DFT results

r²SCAN predicts that CdK$_{2}$GeS$_{4}$ [C2] has a Ge-site bond length averaged over the 4 nearest neighbours of 2.227 Å.